Calculated properties

compound, space group, method, result
ilmenite-type LiTaO3, R-3, PBE, volume of the unit cell (hexagonal axes) 344.4 Å³; number of formula units Z 6
Zn₃PdIr₂, Cmmm, HSE06, volume of the unit cell 164.5 Å³; number of atoms in the cell 12; volume per atom 13.71 Å³
Zn8Ga, I4/mmm, r2SCAN, volume of the unit cell (18 atoms) 264.1 Å³
TiZrCaSrO₆, P4/n, PET-OMat-S (machine-learned potential), volume of the unit cell 256.6 Å³; number of atoms in the cell 20; volume per atom 12.83 Å³
Sn₃Ti₂O₁₀, P4̄2₁m, r2SCAN, volume of the unit cell 342.6 Å³; number of formula units Z 2; volume per atom 11.42 Å³
NiUP₂, P4/nmm, PBEsol, volume of the unit cell 122.3 Å³; number of atoms in the cell 8
Cu₁₂Mo₃O₃₆S₅, Pm, r2SCAN+U, volume of the unit cell (Z = 1) 674.2 Å³; volume per atom 12.04 Å³
HfCaN₂, I4₁/amd, PET-OMAD-S (machine-learned potential), volume of the unit cell (Z = 4) 201.5 Å³